First-principles data

compound; space group; theory; degree of transport spin polarisation [%]
Rb2CaCu3F12; No. 12; DFT-r2SCAN; -61
CeUZn2Sb2O2; No. 99; DFT-r2SCAN; -6